Computed values

Q: What does DFT-r2SCAN give for HfNiBi [Pmma]?
A: The width of the photon-energy interval showing hyperbolic behaviour is 0.37 eV, the chroma C* is 4, the lightness index L* is 74, the redness (a*) is 4, the b* value is 2 and the minimum plasma energy over polarizations is 1.19 eV.

Task: estimate the DFT-r2SCAN result for Ta2Ni9Cu [P4/mmm].
Answer: width of the photon-energy interval showing hyperbolic behaviour 0.00 eV, chroma C* 1, lightness index L* 83, redness (a*) 1, b* value 0.0 and minimum plasma energy over polarizations 2.08 eV